Simulation summary

Calculations on Ni<sub>4</sub>Th<sub>4</sub>La (space group Immm, No. 71) (temperature: 300) with PET-OMat, anharmonic (SCPH), at 300 K, on a structure that the potential relaxed and DFT didn't yield a volume at 300 K by SCPH in a learned potential of 23.70 Å³ per atom and a vibrational entropy at 300 K by SCPH in a learned potential of 433.8 J/(mol K).

Calculations on InBN<sub>2</sub> (space group P-4m2, No. 115) with PBEsol yield an entropy at 298.15 K of 55.20 J/(mol K).

Calculations on Nb<sub>2</sub>BN (space group Cmcm, No. 63) with PET-OMAD, quasi-harmonic to first order, at constant pressure (on a structure that the potential relaxed and DFT didn't) yield a heat capacity at constant pressure at 300 K by a learned potential of 76.4 J/(mol K).

Calculations on HgY (space group Pm-3m, No. 221) with PET-OMAD-S (machine-learned potential) yield a mean linear thermal expansion coefficient at 300 K of 16.14 10⁻⁶/K, a mean Grüneisen parameter at 300 K of 1.961, a heat capacity at constant pressure at 300 K of 50.48 J/(mol K) and an entropy at 298.15 K of 100.32 J/(mol K).

Calculations on beta-tellurium(VI) oxide (TeO3) with r²SCAN, harmonic yield a ratio of the lowest phonon gap's upper edge to its lower (1 if there is no gap) by r2SCAN of 1.25, a zero-point energy by r2SCAN of 78.0 meV per atom and a vibrational entropy at 298 K by r2SCAN of 62.4 J/(mol K). In experiments on TeO3 (R-3c), the standard entropy is 63.48 J/(mol K) (298 K).

Calculations on Cu<sub>4</sub>MgP<sub>2</sub> (space group P4<sub>2</sub>/mnm, No. 136) with PBEsol, quasi-harmonic to first order, at constant pressure, with the electrons' part, if any yield a heat capacity at constant pressure at 300 K by PBEsol of 167.3 J/(mol K).

Calculations on perovskite potassium trifluoromagnesate (KMgF3) (space group Pm-3m, No. 221) with PBEsol, quasi-harmonic to first order, at constant pressure yield a heat capacity at constant pressure at 300 K by PBEsol of 111.5 J/(mol K).

With PBE, we obtain for hcp elemental lithium (Li) (space group P6<sub>3</sub>/mmc, No. 194) a mean linear thermal expansion coefficient at 300 K of 36.93 10⁻⁶/K, a mean Grüneisen parameter at 300 K of 0.824, a heat capacity at constant pressure at 300 K of 23.56 J/(mol K) and an entropy at 298.15 K of 26.98 J/(mol K). In experiments on Li (Im-3m), the standard entropy is 28.4 J/(mol K) (298 K). In experiments on Li (bcc, Im-3m), the linear thermal expansion coefficient is 46 10⁻⁶/K (300 K), the Grüneisen parameter is 0.9 and the heat capacity is 24.7 J/(mol K) (298 K).